DFT results

r2SCAN meta-GGA run on HfWN₂ (P6̄m2, hexagonal) finished: unit cell volume (4 atoms) = 43.82 Å³, volume per atom = 10.95 Å³
r2SCAN meta-GGA run on PdGaGe (F4̄3m, cubic) finished: unit cell volume = 211.0 Å³, number of formula units Z = 4
PET-MAD-S 1.6 (machine-learned potential) run on NbPd3 (Fmmm) finished: unit cell volume = 244.7 Å³, number of formula units Z = 4
TM run on Zr₂TaNb₅S₁₂ (P1, triclinic) finished: unit cell volume (20 atoms) = 415.2 Å³, volume per atom = 20.76 Å³
DFT-LDA run on TiGe (P213) finished: unit cell volume = 123.7 Å³, number of atoms in the cell = 8
r2SCAN+rVV10 run on Ni₂TeS (P4/nmm, tetragonal) finished: unit cell volume (8 atoms) = 146.1 Å³
r2SCAN meta-GGA run on PdAu₅In₂ (Pmm2, orthorhombic) finished: unit cell volume = 143.7 Å³, number of atoms in the cell = 8
PET-OMat-S (machine-learned potential) run on Ni7AlGe2 (I4/mmm) finished: unit cell volume (20 atoms) = 251.7 Å³
r2SCAN meta-GGA run on RbNaCu₆S₄ (Cmcm, orthorhombic) finished: unit cell volume (48 atoms) = 837.1 Å³
r2SCAN+rVV10 run on GdCuSb₂ (P4/nmm, tetragonal) finished: unit cell volume = 182.1 Å³, number of formula units Z = 2
GGA-PBEsol run on Ir₄GeSi₃ (R3, rhombohedral) finished: unit cell volume (hexagonal axes, 24 atoms) = 324.5 Å³
r2SCAN meta-GGA run on Tl₃Cr₂PaS₆ (C2/m, monoclinic) finished: unit cell volume (24 atoms) = 563.8 Å³
GGA-PBE run on Ag₂As₂S₃TeSe₂ (Cm, monoclinic) finished: unit cell volume = 509.5 Å³, number of atoms in the cell = 20
GGA-PBEsol run on ScAl₄As₅ (I4̄, tetragonal) finished: unit cell volume (Z = 2) = 476.4 Å³
r2SCAN meta-GGA run on Ti₂Pd₂In (P4₂/mnm, tetragonal) finished: unit cell volume (Z = 4) = 338.8 Å³
r2SCAN+D4 run on YBr (C2/m) finished: unit cell volume = 463.7 Å³, number of atoms in the cell = 16
GGA-PBE run on Sc₂PbSnO₆ (R3, rhombohedral) finished: unit cell volume (hexagonal axes) = 404.1 Å³, number of atoms in the cell = 30
GGA-PBE run on CsCl-type nickel monoaluminide finished: unit cell volume (2 atoms) = 24.23 Å³
r2SCAN meta-GGA run on BaHgS₂ (R3̄m, rhombohedral) finished: unit cell volume (hexagonal axes) = 468.4 Å³, number of atoms in the cell = 12
r2SCAN meta-GGA run on Ti2Pt2Cu2InAl (P-4m2) finished: unit cell volume = 120.4 Å³, number of atoms in the cell = 8
Stillinger-Weber (force field) run on Zn₄S₂SeTe (P4̄m2, tetragonal) finished: unit cell volume = 183.7 Å³, number of formula units Z = 1
HSE06 hybrid DFT run on LaAl (P6₃/mmc, hexagonal) finished: unit cell volume (8 atoms) = 216.9 Å³, volume per atom = 27.11 Å³
GGA-PBEsol run on Re₃V₃Pt₂ (P6̄m2, hexagonal) finished: unit cell volume = 112.7 Å³, number of formula units Z = 1
r2SCAN+D3(BJ) run on Hf₂ZrS₂Se₂Te₂ (C2/m, monoclinic) finished: unit cell volume = 483.1 Å³, number of atoms in the cell = 18